First-principles data

| Compound | Symmetry | Functional | Drude plasma energy ħΩ_p [eV] | Root-mean-square Fermi velocity [×10⁵ m/s] | ρ·λ [×10⁻¹⁶ Ω m²] | Minimum plasma frequency [eV] | Plasma frequency along the direction where it is highest [eV] | Product of resistivity and electron mean free path along the most favourable axis [×10⁻¹⁶ Ω m²] |
|---|---|---|---|---|---|---|---|---|
| Sr2PtScO6 | C2/m | r²SCAN | 1.90 | 2.22 | 31.7 | 1.89 | 1.92 | 31.2 |
| Ni8GaSi2 | C2/m | r²SCAN | 4.44 | 3.59 | 9.73 | 4.23 | 4.59 | 8.93 |